First-principles data

Within r2SCAN, H<sub>i</sub> in hexagonal TaSi<sub>2</sub> is found to have a binding energy (BE) of one additional H atom of -1.01 eV, a volume occupied by a single inserted H atom of 2.5 Å^3 and a net spin moment change of the simulation cell after inserting one hydrogen atom of 0.00 μB.
H<sub>i</sub> in Sn<sub>5</sub>InPt<sub>3</sub> (space group C2/m, monoclinic) was studied in r2SCAN, where its binding energy (BE) of one additional H atom equals -1.04 eV, its volume occupied by a single inserted H atom equals 8.8 Å^3 and its net spin moment change of the simulation cell after inserting one hydrogen atom equals 0.00 μB.
H<sub>i</sub> in GaCu<sub>2</sub>Sr (space group R-3m, rhombohedral) was studied in r2SCAN, where its binding energy (BE) of one additional H atom equals 0.41 eV, its volume occupied by a single inserted H atom equals 1.9 Å^3 and its net spin moment change of the simulation cell after inserting one hydrogen atom equals 0.00 μB.